DFT results

r2SCAN with HSE06 band edges run on Zr3Rh/Al2O3 (remark: a learned potential made the glass; doubtful) finished: hole barrier height = 4.64 eV